Calculated properties

Calculations on MoCr8 (I4/mmm) with DFT (r2SCAN) yield a log moment slope with log volume of 1.94 and a hydrostatic bulk modulus of 113 GPa. With HSE06 + spin-orbit coupling, we obtain for Cu2ZrTe3 (C2/m) a undoped Seebeck coefficient (300 K) of 101 μV/K, a undoped Seebeck coefficient (600 K) of 36 μV/K and a undoped Seebeck coefficient (900 K) of 15 μV/K. With DFT (r2SCAN), we obtain for La2NiGa12 (P4/nbm) an interband ε2 (3 eV) of 25 and an interband ε2 (5 eV) of 6.8. Calculations on CdS (R3m) with hybrid DFT (HSE06) yield a theoretical smallest direct gap of 2.139 eV. In the lab, CdS (wurtzite, P63mc) shows a band gap of 2.42 eV (at Γ).